V5Rh4Pt [P4/mmm]; r2SCAN; E_above_hull: 43 meV per atom; cohesive energy E_c: 5.53 eV atom⁻¹; total density of states (TDOS) at E_F: 0.90 per eV per atom; unrenormalised electronic heat capacity coefficient: 21.3 mJ/(mol K²); crystal density: 10.53 g/cm^3; formation energy per atom including spin-orbit coupling: -0.444 eV atom⁻¹
La3RhAg2In3 [P-62m]; PBEsol+DMFT; Sommerfeld constant: 24.309 mJ/(mol K²)
Ti6IrCo [I4/mmm], [110]–[001] shear strain: +6.75%; PBEsol+DMFT; Sommerfeld constant: 35.520 mJ/(mol K²)
Mn5Pd6Zn [Immm]; r2SCAN; E_above_hull: 5 meV per atom; cohesive energy E_c: 4.07 eV atom⁻¹; total density of states (TDOS) at E_F: 0.13 per eV per atom; unrenormalised electronic heat capacity coefficient: 3.6 mJ/(mol K²); crystal density: 9.28 g/cm^3
Ta2Ni2Au [P4/mbm]; r2SCAN; E_above_hull: 58 meV per atom; cohesive energy E_c: 5.93 eV atom⁻¹; total density of states (TDOS) at E_F: 0.84 per eV per atom; unrenormalised electronic heat capacity coefficient: 9.90 mJ/(mol K²); crystal density: 15.31 g/cm^3; formation energy per atom including spin-orbit coupling: -0.221 eV atom⁻¹
RaNbO3 [Pm-3m]; r2SCAN; E_above_hull: 0.0 meV per atom; cohesive energy E_c: 6.30 eV atom⁻¹; total density of states (TDOS) at E_F: 0.26 per eV per atom; unrenormalised electronic heat capacity coefficient: 3.05 mJ/(mol K²); crystal density: 8.56 g/cm^3; formation energy per atom including spin-orbit coupling: -3.012 eV atom⁻¹
ScHfAu [P4mm]; r2SCAN; E_above_hull: 78 meV per atom; cohesive energy E_c: 5.11 eV atom⁻¹; total density of states (TDOS) at E_F: 0.70 per eV per atom; unrenormalised electronic heat capacity coefficient: 4.98 mJ/(mol K²); crystal density: 11.3 g/cm^3; formation energy per atom including spin-orbit coupling: -0.532 eV atom⁻¹
BaMoSe3 [Pm-3m]; PBEsol+DMFT; Sommerfeld constant: 12.675 mJ/(mol K²)
MgSc2Te4 [Fd-3m]; r2SCAN+rVV10; 50 K vibrational entropy: 44.1 J/(mol K); 100 K vibrational entropy: 111.3 J/(mol K); 200 K vibrational entropy: 210.0 J/(mol K); 298 K vibrational entropy: 275.1 J/(mol K); 600 K vibrational entropy: 394.1 J/(mol K); 1000 K vibrational entropy: 483.0 J/(mol K)
ZrNiGa [P-62m]; PBEsol+DMFT; Sommerfeld constant: 2.601 mJ/(mol K²)
Li3Ce2MnS6 [C2/m]; r2SCAN; E_above_hull: 36 meV per atom; cohesive energy E_c: 4.55 eV atom⁻¹; total density of states (TDOS) at E_F: 0.83 per eV per atom; unrenormalised electronic heat capacity coefficient: 23.5 mJ/(mol K²); crystal density: 3.72 g/cm^3
Sr2EuTeO6 [P21/c]; r2SCAN; E_above_hull: 62 meV per atom; cohesive energy E_c: 5.05 eV atom⁻¹; total density of states (TDOS) at E_F: 0.10 per eV per atom; unrenormalised electronic heat capacity coefficient: 2.5 mJ/(mol K²); crystal density: 6.16 g/cm^3; formation energy per atom including spin-orbit coupling: -2.538 eV atom⁻¹
ScZr2Rh [P4mm]; r2SCAN; E_above_hull: 80 meV per atom; cohesive energy E_c: 5.67 eV atom⁻¹; total density of states (TDOS) at E_F: 0.76 per eV per atom; unrenormalised electronic heat capacity coefficient: 7.20 mJ/(mol K²); crystal density: 6.73 g/cm^3
PtRhSe4 [C2/m]; r2SCAN+rVV10; E_above_hull: 19 meV per atom; cohesive energy E_c: 4.26 eV atom⁻¹; total density of states (TDOS) at E_F: 0.24 per eV per atom; unrenormalised electronic heat capacity coefficient: 3.42 mJ/(mol K²); crystal density: 8.53 g/cm^3; formation energy per atom including spin-orbit coupling: -0.462 eV atom⁻¹
FeTiN [P4/nmm], double counting: fixed, bands: r2scan, kelvin: 600; r2SCAN+DMFT at 600 K with a fixed double counting; proportion of states on the magnetic ions at the poorer edge of the DMFT band gap, defined as 0 if the gap is absent or set by a broad band: 0.00 %; electronic heat capacity coefficient by DMFT: 61.2 mJ/(mol K²)
CoIrAl2 [P4/mmm]; r2SCAN; E_above_hull: 20 meV per atom; cohesive energy E_c: 5.55 eV atom⁻¹; total density of states (TDOS) at E_F: 0.19 per eV per atom; unrenormalised electronic heat capacity coefficient: 1.80 mJ/(mol K²); crystal density: 10.19 g/cm^3; formation energy per atom including spin-orbit coupling: -0.782 eV atom⁻¹
ScTaCr4 [F-43m]; r2SCAN; E_above_hull: 178 meV per atom; cohesive energy E_c: 4.15 eV atom⁻¹; total density of states (TDOS) at E_F: 0.44 per eV per atom; unrenormalised electronic heat capacity coefficient: 6.24 mJ/(mol K²); crystal density: 8.55 g/cm^3; formation energy per atom including spin-orbit coupling: 0.175 eV atom⁻¹
IrSiSe [P21/c]; r2SCAN; heat capacity at constant volume (50 K): 12.3 J/(mol K); heat capacity at constant volume (100 K): 35.1 J/(mol K); heat capacity at constant volume (200 K): 57.9 J/(mol K); heat capacity at constant volume (298 K): 66.0 J/(mol K); heat capacity at constant volume (600 K): 72.3 J/(mol K); heat capacity at constant volume (1000 K): 73.8 J/(mol K)
Cs5PaO6 [C2/m]; r2SCAN+rVV10; E_above_hull: 51 meV per atom; cohesive energy E_c: 4.42 eV atom⁻¹; total density of states (TDOS) at E_F: 0.55 per eV per atom; unrenormalised electronic heat capacity coefficient: 15.6 mJ/(mol K²); crystal density: 5.80 g/cm^3; formation energy per atom including spin-orbit coupling: -2.144 eV atom⁻¹
V4N [Pm-3m]; PBEsol+DMFT; Sommerfeld constant: 21.385 mJ/(mol K²)
(Na2O)0.49(La2O3)0.01(B2O3)0.5 glass; r2SCAN+rVV10 (remark: a learned potential made the glass); S_vib at T = 300 K: 2.27 k_B per atom; ZPVE: 96.6 meV per atom
RhO(OH) [Pmn21]; r2SCAN; heat capacity at constant volume (50 K): 3.6 J/(mol K); heat capacity at constant volume (100 K): 15.2 J/(mol K); heat capacity at constant volume (200 K): 38.0 J/(mol K); heat capacity at constant volume (298 K): 53.6 J/(mol K); heat capacity at constant volume (600 K): 76.8 J/(mol K); heat capacity at constant volume (1000 K): 88.8 J/(mol K)
Zr2TaRh3 [Immm]; r2SCAN; E_above_hull: 12 meV per atom; cohesive energy E_c: 6.70 eV atom⁻¹; total density of states (TDOS) at E_F: 0.41 per eV per atom; unrenormalised electronic heat capacity coefficient: 5.82 mJ/(mol K²); crystal density: 10.58 g/cm^3; formation energy per atom including spin-orbit coupling: -0.759 eV atom⁻¹
Al2O3-La2O3-SiO2 glass (molar ratio 47:27:26.1); r2SCAN+rVV10 (remark: a learned potential made the glass); S_vib at T = 300 K: 2.13 k_B per atom; ZPVE: 81.2 meV per atom